Calculations on W₂NbTa₂C₅ in C2/m, monoclinic with DFT (LDA) yield a conventional cell volume of 210.5 Å³ and a number of formula units Z of 2.
With r²SCAN+rVV10, we obtain for magnesium fluoroborate (Mg(BF₄)₂) in P1, triclinic a cell volume V (Z = 1) of 114.0 Å³ and a volume per atom of 10.36 Å³.
With DFT (r2SCAN), we obtain for Al₂Fe₆N in P4/mmm, tetragonal (remark: doubtful) a cell volume of 103.4 Å³, a number of formula units Z of 1 and a volume per atom of 11.49 Å³.
Calculations on TaNa₂CsSe₃O in Cm, monoclinic with hybrid DFT (HSE06) yield a cell volume (16 atoms) of 478.2 Å³.